Calculated properties

Compound; Space group; Functional; Result
BaSrMg2Zn2P4; P21/m, monoclinic; HSE06; "frequency of the highest optical mode at Γ calculated with the HSE06 hybrid functional, neglecting LO–TO splitting 383 cm-1; IR intensity of the strongest mode (HSE06) 883 km/mol per formula unit; total IR intensity per unit volume (HSE06) 23.87 km/mol per Å³; HSE06-calculated ratio of the strongest infrared line's strength to the summed strength of all lines 17 %"
chalcopyrite silver thioaluminate; -; HSE06; "frequency of the highest optical mode at Γ calculated with the HSE06 hybrid functional, neglecting LO–TO splitting 439 cm-1; absolute Raman efficiency of the dominant line in the 150 to 450 cm⁻¹ window at the HSE06 level 348.6 10⁻⁹ per cm and steradian; HSE06 Raman efficiency summed over all non-longitudinal modes between 150 and 450 cm⁻¹ 493.4 10⁻⁹ per cm and steradian; integrated intensity of the strongest Raman peak between 150 and 450 cm⁻¹ relative to the whole spectrum (HSE06) 49 %; HSE06 frequency of the most intense Raman mode in the 150–450 cm⁻¹ range 289 cm-1"